Calculated properties

r2SCAN run on orthorhombic Ir3Rh3Pt2Al8 intermetallic [Fmm2, orthorhombic] finished: unit-cell volume (64 atoms) = 871.0 Å³, volume per atom = 13.61 Å³
PBEsol run on wurtzite magnesium selenide finished: cell volume V (Z = 2) = 104.6 Å³
r2SCAN run on orthorhombic tantalum molybdenum boride TaMoB [Cmcm, orthorhombic] finished: volume of the conventional unit cell (12 atoms) = 153.7 Å³
r2SCAN run on ZrCu4Al [F-43m] finished: unit cell volume (24 atoms) = 330.5 Å³
r2SCAN run on orthorhombic Au2ZnIn2 intermetallic [Pmmn, orthorhombic] finished: unit cell volume (Z = 2) = 204.2 Å³
HSE06 run on PtPd2Ge4 [R-3m] finished: conventional cell volume (hexagonal axes, 21 atoms) = 365.1 Å³, volume per atom = 17.38 Å³
r2SCAN run on monoclinic Y4Si3H4Br4F10 [C2/m, monoclinic] finished: cell volume V = 1765 Å³, number of atoms in the cell = 100
PBEsol run on tetragonal cesium rubidium chloride CsRbCl2 [P4/mmm, tetragonal] finished: unit-cell volume (4 atoms) = 152.5 Å³
r²SCAN+rVV10 run on rock-salt yttrium arsenide finished: unit cell volume = 195.6 Å³, number of atoms in the cell = 8
PBEsol run on cubic Sr4Se3S [Pm-3m, cubic] finished: cell volume = 232.7 Å³, number of atoms in the cell = 8
PBEsol run on trigonal copper hafnium arsenide Cu2HfAs2 [P-3m1, trigonal] finished: unit cell volume (Z = 1) = 83.32 Å³, volume per atom = 16.66 Å³
r²SCAN+U run on CsSrPuCl6 [P-31c] finished: unit cell volume = 710.8 Å³, number of atoms in the cell = 18, volume per atom = 39.49 Å³
r2SCAN run on monoclinic yttrium bismuth molybdenum oxide YBi3Mo2O12 [C2/c, monoclinic] finished: unit cell volume (Z = 4) = 1040 Å³, volume per atom = 14.45 Å³
r²SCAN+rVV10 run on monoclinic GdAg12Cd5AlSn5Te12Se12 [C2, monoclinic] finished: conventional cell volume (96 atoms) = 2845 Å³
optPBE-vdW run on Cu3Au-type Sc3In finished: unit cell volume = 92.46 Å³, number of formula units Z = 1, volume per atom = 23.11 Å³
PET-OMAD-S (machine-learned potential) run on rhombohedral H2ZrWO6 [R-3, rhombohedral] finished: volume of the conventional unit cell (hexagonal axes) = 271.6 Å³, number of formula units Z = 3